At the r²SCAN+rVV10 level, the tetragonal Ta4N5(001)/cubic TaN(100) interface shows a work of separation (WoS) of 3.65 J m⁻², a shortest interatomic distance across the interface of 2.12 Å and a Φ(Ta4N5) − Φ(TaN) of -0.309 eV.
At the r²SCAN with HSE06 band edges level, N on O's site in Na2Ba2UO2S4 (space group P-1) (remark: further charges may be stable) shows a number of unpaired electrons in the 0 charge state of 1 and a number of unpaired electrons in the -1 charge state of 0.00.
At the PBEsol+U level, Cs2NbF6 (space group C2/m) shows a centre of the most intense infrared absorption band of 496 1/cm, an integrated intensity of the strongest infrared absorption band of 622 km/mol, a total IR intensity of 2218 km/mol and a highest LO frequency of the IR-active modes of 587 1/cm.
According to r²SCAN+rVV10, Tl2CdCl4 (space group Pbam, No. 55) has a DOS effective mass m_d* of the conduction band of 1.0 mₑ, a N_c at 300 K of 2.5e+19 per cm³, an energy difference between the first and second conduction bands of 0.06 eV, a hole effective mass m_h* of 1.5 mₑ, a m_h* (DOS) of 3.2 mₑ and an effective density of states in the valence band at 300 K of 1.4e+20 per cm³.
According to DFT-r2SCAN, Mg4Al3 (space group C2/m, No. 12) has a Fermi-level density of states of 0.39 per eV per atom.
At the r²SCAN-L level, B2SbAs (space group Cm, No. 8) (+2% axial strain in the [100] direction) shows a V/N of 16 Å3/atom.
According to DFT-r2SCAN, the (101) face of La2Al3Ge4 (space group Cmce, No. 64) (outermost layer La, subsurface Ge) has a surface energy per unit area of 0.8 J m⁻².
At the DFT-r2SCAN level, Ta3AgSi (space group Cm, No. 8) shows a ρ of 13.36 g/cm3, a formation energy ΔE_cp relative to the most competing phases of 105 meV atom⁻¹, a crystal binding energy relative to isolated atoms of 6.56 eV/atom and a DOS(E_F) of 0.52 per eV per atom.
At the DFT (LDA) level, ordered Rb2S0.5Se0.5 (space group R-3m, No. 166) shows an electron effective mass of 0.30 mₑ.
At the r²SCAN+SOC level, AgAsO3 (space group R-3, No. 148) (remark: The undoped crystal's own electrons and holes change the coefficient by 10 μV/K or more up to 10¹⁹ per cm³ at 900 K, and the second set's often at heavier doping and lower temperature too. Those values hang on the gap, and on giving electrons and holes the same relaxation time. r2SCAN usually makes a gap too narrow. HSE06 gives these bands a gap of 2.17 eV) shows a Seebeck coefficient S_a of the undoped material at 600 K of -649 μV/K, a Seebeck coefficient S_a of the undoped material at 900 K of -443 μV/K, a thermopower S (undoped, c direction, 600 K) of -460 μV/K and a thermopower S (undoped, c direction, 900 K) of -321 μV/K.
According to DFT-r2SCAN, FeSi-type ZrSb has an energy below which phonons contribute half of the electrical resistivity at 77 K of 15 meV.
According to r²SCAN+SOC, negative charge carriers (e⁻) in CsH5P2O6 (space group C2/c, No. 15) has a S (600 K, doping 1e+18 cm⁻³) of -674 μV/K, a S (600 K, doping 1e+19 cm⁻³) of -476 μV/K, a S (600 K, doping 1e+20 cm⁻³) of -282 μV/K and a S (600 K, doping 1e+21 cm⁻³) of -108 μV/K.
At the DFT-r2SCAN level, SnNbS2 (space group P63/mmc, No. 194) shows a Sn 5s partial density of states at the Fermi level per eV per Sn atom of 0.10, a Sn 5p partial density of states at the Fermi level per eV per Sn atom of 0.27, a Nb 4d partial density of states at the Fermi level per eV per Nb atom of 0.54 and a S 3p partial density of states at the Fermi level per eV per S atom of 0.085.
According to DFT-r2SCAN, Pt2InSb (space group P-6m2, No. 187) has an incompressibility of 141 GPa.
At the DFT-PBEsol level, ordered Cs0.5Rb0.5H2N (space group Pm, No. 6) ((001) plane strained biaxially by -1.5%) shows a wavenumber of the lowest-lying optical phonon at the Brillouin zone centre (negative if imaginary) of 44.33 1/cm, a relative permittivity ε_r (electronic contribution, averaged over directions) of 2.990 and a direction-averaged n(0) of 1.729.
According to DFT-r2SCAN, Ti4VIr5 (space group Pmmm, No. 47) has a V/N of 15 Å3/atom.
At the DFT-HSE06 level, the (Mg_B–O_N) defect complex in BN (boron nitride) (space group F-43m, No. 216) shows a total magnetic moment in charge state 0 of 0 μB.
According to r²SCAN+rVV10, amorphous zirconium hafnium tantalum oxide (Zr0.76Hf0.14Ta0.1O2.05) (remark: a learned potential made the glass) has a high-frequency dielectric constant ε_∞ of 4.72 and a static permittivity ε_s of 22.7.
According to DFT-r2SCAN, Ta3Ga7 (space group C2/m, No. 12) has a color coordinate L* of 78, an a* value of -1, a CIE 1976 b* coordinate of 1 and a CIELAB chroma C* of 1.
At the DFT-r2SCAN level, ordered Ga0.5Al0.5BAs2 (space group Amm2, No. 38) shows a unit cell dimension a of 3.659 Å, a lattice parameter b of 7.313 Å, a lattice constant c of 10.79 Å, a ρ of 4.810 g/cm3 and an average distance from each atom to its closest neighbor of 2.218 Å.
At the r²SCAN+U+rVV10 level, LiTl2VCl6 (space group C2/m, No. 12) shows a distance to the convex hull of 0.0 meV atom⁻¹, a ρ of 4.71 g/cm3 and an E_form (SOC) of -1.470 eV/atom.
According to DFT-HSE06, Ni on Nb's site in CuNbO3 (space group C2/m) (site 4h at 0 0.2 0.5) has a (2-/3-) thermodynamic transition level above the valence band edge of 0.31 eV and a (2-/3-) thermodynamic transition level below the conduction band edge of 1.90 eV.
According to r²SCAN with HSE06 band edges, Na_Ca in Ca2(Se2O5)(SeO3) (space group P-1, No. 2) (most favourable growth environment for this defect, position 2i, (x, y, z) = (0.21, 0.34, 0.04)) has a charge-state +1 formation energy (E_F at the VB maximum) of 0.53 eV, a charge-state 0 formation energy (E_F at the VB maximum) of 0.91 eV and a charge-state -1 formation energy (E_F at the VB maximum) of 2.31 eV.
At the r²SCAN+rVV10 level, C8H12N2O6 (space group P21, No. 4) shows a V/N of 9 Å3/atom.